DFT-PBE run on Ru-Co compound Ru2Co in P-62m, hexagonal finished: cell volume V (6 atoms) = 76.22 Å³
PET-OMat-S (machine-learned potential) run on cobalt aluminum indium oxide Co2AlInO8 in P-1, triclinic finished: unit cell volume = 121.4 Å³, number of formula units Z = 1
r2SCAN+U run on V(PO4)F in C2/c finished: unit cell volume = 324.2 Å³, number of atoms in the cell = 28
DFT-HSE06 run on IrRh2Al4 in Cmmm finished: unit cell volume = 204.5 Å³, number of atoms in the cell = 14
r2SCAN+U run on potassium lanthanum plutonium bromide KLaPuBr6 in P-31c, trigonal finished: cell volume (18 atoms) = 719.6 Å³, volume per atom = 39.98 Å³
DFT (LDA) run on zirconium carbide Zr4C in Pm-3m, cubic finished: cell volume V (5 atoms) = 93.06 Å³
r2SCAN+U run on synchysite-(Ce) (CaCeC2O6F) finished: unit-cell volume (Z = 12) = 1600 Å³, volume per atom = 12.12 Å³
DFT-PBEsol run on In3GaSe4 in I-42m finished: cell volume V = 408.7 Å³, number of formula units Z = 2
MACE-MPA-0 (machine-learned potential) run on GaAgOS in R3m, rhombohedral finished: volume of the conventional unit cell (hexagonal axes, 12 atoms) = 177.0 Å³
DFT-r2SCAN run on Os2TiAl in P4/mmm finished: cell volume V = 56.12 Å³, number of atoms in the cell = 4, volume per atom = 14.03 Å³
PET-OMat-S (machine-learned potential) run on Mg2AsN3 in Cmc2_1, orthorhombic finished: unit-cell volume = 297.4 Å³, number of atoms in the cell = 24
PET-OMat-S (machine-learned potential) run on indium aluminum antimonide InAl3Sb4 in Cm, monoclinic finished: volume of the unit cell = 506.8 Å³, number of formula units Z = 2, volume per atom = 31.68 Å³